DFT results

CdGeBi2 (I-42d)
functional: r²SCAN+rVV10
CIELAB lightness L*: 72
redness (a*): -6
CIE 1976 b* coordinate: 1
C*_ab: 6

NiCo3Te8 (R-3m)
functional: r²SCAN+rVV10
CIELAB lightness L*: 75
redness (a*): -2
CIE 1976 b* coordinate: 6
C*_ab: 6